Calculated properties

Formula & Symmetry & System & Functional & Remark & Result \\
\hline
La4RuSi & C2/c & - & r2SCAN & metallic, and in good metals electrons carry most of the heat & bulk over shear modulus 1.86; longitudinal sound speed 3.09 km/s; transverse sound speed 1.73 km/s; mean sound speed 1.93 km/s; Debye temperature 186 K; minimum lattice thermal conductivity 0.38 W/(m K) \\
YSi2 & P6/mmm & +1.2% uniaxial strain along [1-100] & HSE06 & - & lowest optical phonon at the zone centre (negative if imaginary) 108.5 cm⁻¹ \\
monoclinic BaLaAs2Se6 & P21/c, #14 & - & r2SCAN+rVV10 & - & field gradient Vzz (Ba) 6.24 ×10²¹ V/m²; field gradient's asymmetry (Ba) 0.21; quadrupole coupling size (Ba) 35.6 MHz; highest NQR line (Ba) 17.9 MHz; field gradient Vzz (La) -6.47 ×10²¹ V/m²; field gradient's asymmetry (La) 0.87 \\
β-AuSe & C2/m & - & r2SCAN & - & states at the Fermi level per eV per atom of its element (Au 5d) 0.094; states at the Fermi level per eV per atom of its element (Se 4p) 0.089 \\
rhombohedral Co2Sn3Te3 & R-3, #148 & - & r2SCAN & - & volume 23.8 Å³ per atom \\
monoclinic Sn3Si2Ge4C3 & Cm, #8 & - & SevenNet-l3i5 (machine-learned potential) & - & longitudinal speed of sound in a polycrystal 4.857 km/s; transverse speed of sound in a polycrystal 2.366 km/s; elastic Debye temperature 298.0 K \\
In2VF4 & Pbam & - & r2SCAN+U & - & energy of formation -2.28 eV per atom \\
monoclinic MgGa2Se2Te2 & C2, #5 & +2% biaxial strain in the (100) plane & PBEsol & - & static permittivity 11.0 \\
triclinic RbCuBr6 & P-1, #2 & - & r2SCAN+rVV10 & - & nearest neighbours (Cu–Br) 2.33 Å; nearest neighbours (Br–Br) 2.47 Å; nearest neighbours (Rb–Br) 3.41 Å \\
monoclinic Y3Sc2 & C2/c, #15 & - & r2SCAN & - & mean Bader charge (Y) 0.36 e \\
monoclinic CaSi2Sb & P21/m, #11 & - & r2SCAN & - & density 3.47 g/cm³; energy above competing phases 67 meV/atom; cohesive energy 3.97 eV/atom; states at Fermi level 0.11 per eV per atom \\
hexagonal Ti4GaAsN2 & P-6m2, #187 & - & r2SCAN & - & field gradient Vzz (Ga) -15.5 ×10²¹ V/m²; field gradient's asymmetry (Ga) 0.00; quadrupole coupling size (Ga) 64.3 MHz; highest NQR line (Ga) 32.1 MHz; field gradient Vzz (As) -8.23 ×10²¹ V/m²; field gradient's asymmetry (As) 0.00 \\
monoclinic ordered In0.5Ga0.5F2 & C2/c, #15 & n-type conduction & HSE06 with spin–orbit coupling & - & Seebeck coefficient at 900 K (doping 1e+18 per cm³) -607 μV/K; Seebeck coefficient at 900 K (doping 1e+19 per cm³) -411 μV/K; Seebeck coefficient at 900 K (doping 1e+20 per cm³) -237 μV/K; Seebeck coefficient at 900 K (doping 1e+21 per cm³) -124 μV/K \\
orthorhombic BaGa4O7 & Pmn21, #31 & positive charge carriers (holes) & r2SCAN with spin–orbit coupling & - & Seebeck coefficient at 300 K (doping 1e+18 per cm³) 697 μV/K; Seebeck coefficient at 300 K (doping 1e+19 per cm³) 498 μV/K; Seebeck coefficient at 300 K (doping 1e+20 per cm³) 302 μV/K; Seebeck coefficient at 300 K (doping 1e+21 per cm³) 117 μV/K \\
tetragonal PtAgCu2 & I4/mmm, #139 & Ni substitutional on Cu, 1 in 16 & r2SCAN & - & density of states within about 0.4 eV of the Fermi level 0.368 states/eV per atom \\
orthorhombic RuSb & Pnma, #62 & - & r2SCAN & - & mean on site force constant (Ru) 158 N/m; mean on site force constant (Sb) 177 N/m \\
monoclinic GeP4 & P21/c, #14 & - & r2SCAN & - & wavelength (dip in reflectance) 450 nm; reflectance (dip in reflectance) 46 % \\
tetragonal ZrPd8 & I4/mmm, #139 & - & r2SCAN & - & energy of formation -0.44 eV per atom \\
Os2Be2Al & P4/mbm & - & r2SCAN & - & density 12.77 g/cm³; energy above competing phases -19 meV/atom; cohesive energy 5.91 eV/atom; states at Fermi level 0.10 per eV per atom \\
monoclinic Ba5Sr5Ca2 & C2/m, #12 & - & r2SCAN & - & cohesive energy 1.94 eV/atom; density 2.90 g/cm³ \\
orthorhombic MnMoTeO6 & P21212, #18 & - & r2SCAN & - & calculated band gap 1.82 eV \\
tetragonal NiPt6Au & P4/mmm, #123 & - & r2SCAN & - & volume 15.1 Å³ per atom \\
tetragonal SiSe2 & I-42d, #122 & at 6 GPa & HSE06 & - & calculated smallest direct gap 2.463 eV; hole mass (harmonic mean over directions) 0.402 m_e \\
NdCr2Si2 & I4/mmm & - & r2SCAN & - & unscreened plasma energy of free electrons 3.04 eV; least unscreened plasma energy over polarisations 2.62 eV; lowest plasmon 16.24 eV; sunlight absorbed by an opaque piece 52 %; daylight through a 10 nm film 22 %; width of hyperbolic range 0.00 eV \\